Computed values

Crystal, Symmetry, System, Theory, Remark, Result
3R-MoS2, R3m, "As substituting for Mo, 1 in 16", GGA-PBEsol, doubtful: it includes the strain energy of another functional's geometry, substitutional energy 5.46 eV
magnesium mercury selenide (Mg2HgSe3), Cc, neutral V_Hg, r2SCAN+rVV10, -, total magnetic moment difference (cell with one vacancy minus perfect cell) 0.00 Bohr magnetons
Zn(N3)2, C2, -, HSE, -, magnetization M 0.00 μB/atom
intermetallic VW2Cr, P4/mmm, -, r²SCAN, -, imaginary dielectric function ε2 (interband only) at 0.5 eV 28; imaginary dielectric function ε2 (interband only) at 0.75 eV 37; imaginary dielectric function ε2 (interband only) at 1 eV 42; imaginary dielectric function ε2 (interband only) at 1.25 eV 39; imaginary dielectric function ε2 (interband only) at 1.5 eV 31; imaginary dielectric function ε2 (interband only) at 2 eV 25
w-BN, P63mc, "Cl substituting for N, 1 in 36", r2SCAN+D4, -, substitutional energy 13.65 eV
Hf3Te2(001) on sodium chloride (100), -, -, r2SCAN+rVV10, this method failed a lab check: work of separation, work of separation 0.220 J/m^2
silver copper titanium telluride (Ag2Cu2TiTe4), I-42m, -, GGA-PBEsol, without LO-TO splitting, highest-frequency Γ mode without LO–TO splitting 274 cm-1
intermetallic Mn2CuZn6, P6/mmm, -, r²SCAN, -, shear elastic modulus 51.5 GPa; elastic modulus 132 GPa; negative ratio of transverse to axial strain 0.28; calculated density 7.52 g/cm3; K 100 GPa; universal anisotropy index A^U 0.32
Rh2TeO6, P4_2/mnm, -, HSE06 + spin-orbit coupling, -, intrinsic Seebeck coefficient along the a axis at 900 K -712 uV/K; intrinsic Scc(900 K) -328 uV/K
yttrium silver sulfide (YAgS2), P3m1, -, r²SCAN, -, largest component of the Pockels tensor 5.24 pm/V; maximum electro-optic figure of merit n³r 80.9 pm/V; maximum electro-optic figure of merit n³r/ε (ε along the field) 5.37 pm/V
Mg2Ag2PdSn, Cm, -, GGA-PBEsol, -, average DOS within approximately ±0.4 eV of the Fermi level 0.247 states/eV per atom; ω_max(Γ) of the simulation cell 256.1 cm-1
C15 Laves phase CeIr2, -, -, vdW-DF3-opt2, -, cell volume per atom 18.1 Å^3/atom